L10 iron platinum (space group #123) was studied in optB86b-vdW (remark: in its own antiferromagnetic order), where its magnetic moment per formula unit equals 0.00 μB. Within GGA-PBEsol, Pt2VNiGe2 (space group P-4m2) (remark: another spin order may be lower) is found to have a magnetic moment per formula unit of 1.78 μB. Within r²SCAN, sodium mercury tin sulfide (Na2HgSnS4) (space group #82) is found to have a magnetic moment per formula unit of 0.00 μB. intermetallic Pt5Ni2 (space group #139) was studied in GGA-PBEsol (remark: another spin order may be lower), where its magnetic moment per formula unit equals 1.53 μB.